When the (100) surface of perovskite Ti₃AlN is calculated with PET-MAD, on structures that it relaxed and DFT didn't (remark: on the TiAl side of (100), next to Ti), the barrier to splitting adsorbed H2O by a learned potential, which relaxed the structures is 0.64 eV and the transition-state energy for splitting H2O by a learned potential, which relaxed the structures is -0.285 eV.